First-principles data

Within DFT (r2SCAN), NiPt2 in P-3m1 is found to have a resistivity–mean free path product along the worst axis of 38.3 ×10⁻¹⁶ Ω m². tetragonal CrFe4Rh5 in P4/mmm, #123 was studied in DFT (r2SCAN), where its resistivity–mean free path product along the worst axis equals 27.8 ×10⁻¹⁶ Ω m² and its current spin polarisation P equals 41 %. Within DFT (r2SCAN), Sc6Pd5Au in Cmmm is found to have a resistivity–mean free path product along the worst axis of 8.98 ×10⁻¹⁶ Ω m². hexagonal Al3Ge2ZnZr3 in P-62m, #189 was studied in DFT (r2SCAN), where its resistivity–mean free path product along the worst axis equals 31.9 ×10⁻¹⁶ Ω m².